We ran HSEsol on ordered Cs₀.₁₂₅K₀.₇₅Na₀.₁₂₅Ge₀.₇₅Si₀.₂₅ [Pa3̄] and found that its calculated band gap is 2.2 eV.
We ran hybrid DFT (HSE06) on Ca₂CoNi₃ [C2/m] (uniaxially strained by +2.4% along [010]) and found that its calculated band gap is 0.0 eV.
When Cd2SeS [P3m1] is calculated with GW (G0W0 from r2SCAN), the calculated band gap is 2.0 eV.
When Ba2Sn3Ge2 [C2/m] is calculated with hybrid DFT (HSE06), the calculated band gap is 0.0 eV.